DFT results

1. ScTi3Ni4 (space group R-3m): r²SCAN plasma frequency 2.85 eV, rms Fermi velocity 2.56 ×10⁵ m/s, resistivity times mean free path 16.8 ×10⁻¹⁶ Ω m², lowest plasma frequency 2.26 eV, highest plasma frequency 3.11 eV, resistivity times mean free path along best axis 14.8 ×10⁻¹⁶ Ω m²
2. Na2TlHf6N9 (space group P-31m): GGA-PBEsol density 10.14 g/cm³, energy above competing phases 65 meV/atom
3. Ra2LuPoO6 (space group Fm-3m): r²SCAN states at Fermi level with spin-orbit coupling 0.28 per eV per atom
4. CsK2RhO4 (space group I-42m): r²SCAN quadrupole coupling size (O) 8.90 MHz, highest NQR line (O) 2.66 MHz
5. Sr2ZnMoO6 (space group Fm-3m): r²SCAN formation energy -2.58 eV/atom
6. IrGa2Al6 (space group P-62m): PET-OMat-S (machine-learned potential) volume 16.8 Å³/atom
7. Rb3VSe4 (space group I-43m): r2SCAN with spin–orbit coupling valence split off energy 0.19 eV, valence spin splitting 0.00 meV, conduction spin splitting 0.00 meV
8. Fr6RaCl8 (space group Fm-3m): r2SCAN+rVV10 nearest neighbours (Ra–Cl) 3.13 Å, nearest neighbours (Fr–Cl) 3.53 Å
9. C19H16O3 (space group P-1): r2SCAN+rVV10 shifted to the HSE06 gap refractive index at long wavelengths 1.91, electronic permittivity 3.67, refractive index at 589 nm 2.10, birefringence at long wavelengths 0.543, birefringence at 589 nm 0.823, onset of direct absorption at 1 per μm 2.40 eV
10. MnS2O6F2 (space group P-3), neutral F vacancy, 33-atom cell: r²SCAN net spin moment of the cell 14 μB
11. film of tungsten(110) on tugarinovite-structured molybdenum dioxide (010): r2SCAN+rVV10 (remark: this method failed its lab check) work of separation 3.28 J/m², work of adhesion (at most twice the metal's surface energy) 3.28 J/m², contact angle 99 degrees
12. elemental sulfur (space group P3_221), +0.75% uniaxial deformation along [0001]: HSE06+D3 theoretical smallest direct gap 3.550 eV, energy relative to the unstrained cell 0.542 meV/atom, uniaxial stress, positive in tension 0.997 GPa
13. iridium trifluoride (10-14)/cubic hafnium oxide (110) junction: r2SCAN+rVV10 work of separation 3.18 J/m², shortest distance across 2.02 Å, interface dipole 2.61 eV
14. Sr2NpVO6 (space group P2_1/c): r²SCAN bulk modulus 151 GPa
15. Sc6IrAs2 (space group P-62m): r²SCAN states at the Fermi level per eV per atom of its element (Sc 3d) 0.61, states at the Fermi level per eV per atom of its element (Ir 5d) 0.19, states at the Fermi level per eV per atom of its element (As 4s) 0.006, states at the Fermi level per eV per atom of its element (As 4p) 0.050
16. LaRhPdSn2 (space group P2_1/m): r²SCAN reflectance (450 nm) 38 %, reflectance (550 nm) 45 %, reflectance (633 nm) 47 %, reflectance (650 nm) 49 %